Computed values

Formula  Space group  Theory  Remark  net magnetic moment per f.u. [μ_B]
ZrMnSi2  Immm  DFT-PBE  other calculations of this phase find no net moment  1.06
triclinic SnS₄  P1  r²SCAN+rVV10  -  0.00